Simulation summary

Task: estimate the r²SCAN result for HfSe2 (P4_2/mnm, #136).
Answer: total magnetic moment 0.00 μB per formula unit

Task: estimate the r2SCAN+U result for Fe3V2O8 (C2/m, #12) (remark: the magnetic order is undecided).
Answer: total spin moment per formula unit 2.00 μB

Q: What does r²SCAN give for V2MnPd8 (C2/m, #12)?
A: The net magnetic moment is 0.66 μB/formula unit.

Task: estimate the r²SCAN result for ZrTiN2 (R-3m, #166).
Answer: total spin moment 0.00 μB per formula unit

Task: estimate the r²SCAN result for Zr2Ti5N8 (P-1).
Answer: net magnetic moment per formula unit 0.00 μB

Q: What does HSEsol give for VSnTe4 (P2/m, #10)?
A: The magnetic moment is 0.00 μB per formula unit.

Task: estimate the r²SCAN result for Rb2KAgF5 (C2/m, #12).
Answer: magnetic moment 0.00 μB per formula unit

Task: estimate the LAK result for Mn3Ir (Pm-3m, #221).
Answer: magnetic moment 12.95 μB per formula unit

Q: What does r²SCAN give for Mn2Fe2Ge (Cmcm, #63)?
A: The total spin moment per formula unit is 0.00 μB.

Task: estimate the HSE06 result for LiCu2PS4 (Pmn2_1, #31).
Answer: total magnetic moment 0.00 μB/formula unit

Q: What does r2SCAN+rVV10 give for Al8O7Cl8 (P21/m)?
A: The net moment is 0.00 μB per formula unit.

Task: estimate the r²SCAN result for Li6BeSiN4 (I-4, #82).
Answer: total magnetic moment 0.00 μB per formula unit